First-principles data

Calculations on α-molybdenum disilicide (I4/mmm, #139) with DFT (PBEsol) yield a conventional cell volume (6 atoms) of 79.60 Å³ and a volume per atom of 13.27 Å³.

Calculations on 2H-zinc selenide with Stillinger-Weber (force field) yield a unit cell volume (Z = 2) of 91.10 Å³.

With DFT (r2SCAN), we obtain for tetragonal CsAu$_{2}$PO$_{4}$ (I$\bar{4}$2m, #121) a volume of the unit cell (16 atoms) of 255.4 Å³.

With HSEsol+SOC, we obtain for monoclinic NaAgO$_{2}$ (C2/c, #15) a volume of the conventional unit cell of 235.5 Å³, a number of atoms in the cell of 16 and a volume per atom of 14.72 Å³.

With hybrid DFT (HSE06), we obtain for monoclinic Ag$_{2}$Al$_{2}$STe$_{3}$ (C2, #5) a unit cell volume of 450.9 Å³ and a number of formula units Z of 2.

With r2SCAN+rVV10, we obtain for rhombohedral HgGa$_{2}$Si$_{6}$Se$_{2}$ (R$\bar{3}$m, #166) a unit cell volume (hexagonal axes, 33 atoms) of 761.6 Å³.

Calculations on monoclinic Ti$_{3}$IrGa$_{2}$ (C2/c, #15) with DFT (r2SCAN) yield a unit cell volume of 369.1 Å³ and a number of formula units Z of 4.

Calculations on tetragonal Li$_{5}$Ru$_{4}$Rh$_{6}$Si$_{5}$ (I4/mmm, #139) with DFT (PBE) yield a cell volume V of 487.2 Å³ and a number of atoms in the cell of 40.

Calculations on monoclinic BaZnSbTe$_{4}$ (C2, #5) with DFT (r2SCAN) yield a volume of the conventional unit cell (28 atoms) of 1039 Å³.

With r2SCAN+rVV10, we obtain for hexagonal RbTi(CO$_{3}$)$_{2}$ (P6$_{3}$/mmc, #194) a unit cell volume of 252.8 Å³ and a number of atoms in the cell of 20.

With DFT (r2SCAN), we obtain for rhombohedral KMnInS$_{3}$ (R3m, #160) a cell volume V (hexagonal axes) of 416.5 Å³ and a number of atoms in the cell of 18.

Calculations on orthorhombic BaIn$_{7}$Sn$_{5}$ (Imm2, #44) with DFT (r2SCAN) yield a cell volume V (26 atoms) of 760.5 Å³.